Formula & Theory & Remark & Result \\
\hline
Ca (001)–LaScO3 (100) (orthorhombic perovskite structure) interface & r²SCAN+rVV10 & this method failed a lab check: a work of adhesion's change between two substrates & work of interfacial separation per unit area 1.06 J/m²; work of adhesion W_ad (at most 2γ_metal) 1.06 J/m²; wetting angle 23 deg \\
cubic LaP (100)/orthorhombic SrN6 (001) & r²SCAN+rVV10 & - & interface separation energy 0.51 J/m²; shortest interatomic distance across the interface 2.74 angstrom; dipole-induced potential shift at the interface -0.48 eV \\
fcc Cu (100)/monoclinic Al2O3 (100) & r²SCAN+rVV10 & this method failed a lab check: work of separation & interface separation energy 0.62 J/m² \\
bcc Nb (100)/tetragonal TeO2 (101) & r²SCAN+rVV10 & this method failed a lab check: work of separation & interface separation energy 4.20 J/m² \\
monoclinic Al2O3 (100)/rhombohedral Ba3Nb2O8 (01-15) & r²SCAN+rVV10 & - & interface separation energy 1.19 J/m²; shortest interatomic distance across the interface 1.85 angstrom; dipole-induced potential shift at the interface 0.661 eV \\
orthorhombic BaSiO3 (001)/tetragonal GeO2 (100) & r²SCAN+rVV10 & - & interface separation energy 0.871 J/m²; shortest interatomic distance across the interface 1.93 angstrom; dipole-induced potential shift at the interface -4.17 eV \\
fcc Co (110)/orthorhombic PtO2 (010) & r²SCAN+rVV10 & this method failed a lab check: work of separation & interface separation energy 3.40 J/m² \\
tetragonal AgAlSe2 (110)/tetragonal MgSiAs2 (110) & r²SCAN+rVV10 & - & interface separation work (W_sep) 1.37 J/m²; shortest interatomic distance across the interface 2.35 angstrom; dipole-induced energy shift at the interface 0.19 eV \\
tetragonal MnGa (001)/cubic CoAl2O4 (110), coincidence cell 2 & r²SCAN+rVV10 & this method failed a lab check: work of separation & interface separation energy 1.77 J/m² \\
P-3m1 CaZn2P2(0001) on Amm2 BaTiO3(100) & r²SCAN+rVV10 & - & interface separation energy 0.83 J/m²; shortest interatomic distance across the interface 2.03 angstrom; dipole-induced potential shift at the interface 0.30 eV \\
Fm-3m HfO2(110) on Fm-3m RbCl(100) & r²SCAN+rVV10 & - & interface separation energy 0.479 J/m²; shortest interatomic distance across the interface 2.70 angstrom; dipole-induced potential shift at the interface 1.12 eV \\
Fm-3m CdO(100) on P42/mnm SnO2(100), fit 3 & r²SCAN+rVV10 & - & interface separation energy 1.26 J/m²; shortest interatomic distance across the interface 2.10 angstrom; dipole-induced potential shift at the interface -2.09 eV \\